Q: What does r2SCAN meta-GGA give for Ba3Au4Al4 [Cmcm]?
A: The worst-axis ρ_0λ is 37.0 ×10⁻¹⁶ Ω m².

Q: What does HSE06 hybrid DFT give for monoclinic Ga2PdS4 [No. 12] (at the lattice parameters of FeGa2S4)?
A: The calculated E_g is 0.00 eV.

Q: What does r2SCAN+rVV10 give for monoclinic C6H8N2O [No. 14]?
A: The shortest H–N bond length is 1.05 Å, the shortest C–H bond length is 1.09 Å, the shortest C–O bond length is 1.25 Å and the shortest C–N bond length is 1.31 Å.

Q: What does r2SCAN+SOC give for cubic InIr3 [No. 221] (at the lattice parameters of Pt3In)?
A: The electronic DOS in a window of about ±0.2 eV centered on the Fermi energy is 0.984 states/eV per atom.

Q: What does r2SCAN+D3(BJ) give for monoclinic ZnAg2SiSSe3 [No. 8] (biaxially strained by -2.4% in the (100) plane)?
A: The atomic volume is 22.2 Å3/atom.

Q: What does r2SCAN meta-GGA give for La5Zn4Al [P4/mmm]?
A: The ΔE_f is -0.34 eV per atom.

Q: What does HSE06 hybrid DFT give for interstitial H in Mg2Si2AsP3 [C2]?
A: The (+1/-1) thermodynamic transition level above the valence band edge is 1.45 eV and the (+1/-1) thermodynamic transition level below the conduction band edge is 0.48 eV.

Task: estimate the r2SCAN meta-GGA result for Sc5Pt6Al [Immm].
Answer: density of states at the Fermi energy including spin-orbit interaction 0.49 per eV per atom and cohesive energy including spin-orbit coupling 5.77 eV per atom